DFT results

[HSE06] SrLaCuTe3 [Cmcm]: computed Eg^dir = 1.69 eV, computed electronic band gap Eg with SOC included = 1.15 eV, computed lowest direct bandgap including spin-orbit interaction = 1.50 eV
[HSE06] monoclinic LiCaBrCl2 [P21/m]: computed Eg^dir = 6.53 eV, computed electronic band gap Eg with SOC included = 6.35 eV